DFT results

With r²SCAN+rVV10, we obtain for MnW<sub>2</sub>Se<sub>4</sub>Te<sub>2</sub> (space group No. 156) (remark: not the ground state) a unit-cell volume of 205.9 Å³, a number of formula units Z of 1 and a volume per atom of 22.87 Å³.
Calculations on Pt3Hg5 (space group Cmmm) with r2SCAN yield a unit-cell volume of 301.5 Å³, a number of atoms in the cell of 16 and a volume per atom of 18.85 Å³.
With MACE-MPA-0 (machine-learned potential), we obtain for Hg2Sn2SeTe3 (space group P4/mmm) a unit-cell volume of 238.6 Å³ and a number of formula units Z of 1.
With PET-MAD-S 1.6 (machine-learned potential), we obtain for Ti<sub>2</sub>Au<sub>2</sub>In<sub>3</sub>Ga intermetallic (space group No. 69) a unit-cell volume of 588.7 Å³ and a number of formula units Z of 4.
Calculations on Pd<sub>5</sub>PbGe (palladium lead germanide) (space group No. 123) with HSE06 yield a unit-cell volume (7 atoms) of 115.6 Å³.
With vdW-DF3-opt1, we obtain for AuAsTe<sub>4</sub> (space group No. 12) a unit-cell volume of 320.5 Å³ and a number of atoms in the cell of 12.
With PBEsol, we obtain for ordered Sn<sub>0.5</sub>Si<sub>0.5</sub>C<sub>2</sub>N<sub>4</sub> (space group No. 215) a unit-cell volume of 340.9 Å³ and a number of atoms in the cell of 14.
With revPBE, we obtain for Ga<sub>2</sub>AlP<sub>3</sub> (gallium aluminum phosphide) (space group No. 119) a unit-cell volume (12 atoms) of 258.4 Å³ and a volume per atom of 21.53 Å³.
Calculations on RuRhGa<sub>2</sub> intermetallic (space group No. 225) with MACE-MPA-0 (machine-learned potential) yield a unit-cell volume (Z = 4) of 222.8 Å³.
With PET-OMat-S (machine-learned potential), we obtain for Nb<sub>4</sub>Zn<sub>3</sub>Al<sub>6</sub>Si<sub>3</sub> (niobium zinc aluminum silicide) (space group No. 25) a unit-cell volume (Z = 1) of 247.3 Å³.
With MS-PBEl, we obtain for Pt3In (space group R-3m) a unit-cell volume (hexagonal axes) of 190.5 Å³, a number of atoms in the cell of 12 and a volume per atom of 15.88 Å³.
Calculations on ScCuZnP<sub>2</sub> (scandium copper zinc phosphide) (space group No. 164) with r2SCAN yield a unit-cell volume (Z = 2) of 163.5 Å³.